Simulation summary

With r2SCAN meta-GGA, we obtain for V5Ru6Rh in Immm, #71 a C11 of 401 GPa, a C12 of 232 GPa, a C13 of 195 GPa, a C22 of 358 GPa, a C23 of 225 GPa and a C33 of 398 GPa. With r2SCAN meta-GGA, we obtain for Mg5RuZn6 in Cmmm, #65 a real part of the dielectric constant at a wavelength of 633 nm of -10 and an imaginary dielectric function ε2(633 nm) of 31. With r2SCAN and HSE06, we obtain for CuMoO4 in Cmcm, #63 an εs of 7.1. With HSE06 hybrid DFT, we obtain for the oxygen self-interstitial (O_i) in CaGe4O9 in C2, #5 a transition level ε(+1/+2) measured from the VBM of 0.39 eV, a transition level ε(+1/+2) measured down from the CBM of 4.78 eV, a transition level ε(0/+1) measured from the VBM of 2.08 eV, a transition level ε(0/+1) measured down from the CBM of 3.08 eV, a transition level ε(-2/0) measured from the VBM of 2.67 eV and a transition level ε(-2/0) measured down from the CBM of 2.50 eV. Calculations on Sc4Rh3Cu in P4/mmm with r2SCAN meta-GGA yield a formation energy per atom of -0.88 eV atom⁻¹. Calculations on Ca2Ni12As7 in P-6, #174 with DFT (PBEsol) yield a superconducting pairing gap of 0.063 meV, a London penetration depth λL of 93 nm, a coherence length in the superconducting state of 500 nm, an electronic specific heat coefficient γ including electron-phonon enhancement of 52 mJ/(K² mol of formula units), a total DOS at the Fermi level (both spins) of 0.73 per eV per atom and an ωp of 2.5 eV. Calculations on dolomite-type CaSn(BO3)2 with r2SCAN meta-GGA (remark: without LO-TO splitting) yield a highest phonon wavenumber at q = 0 (without LO–TO splitting) of 1241 cm^-1. Calculations on TaZr2Se6 in P-3m1, #164 with HISS+SOC yield a calculated band gap of 0.00 eV.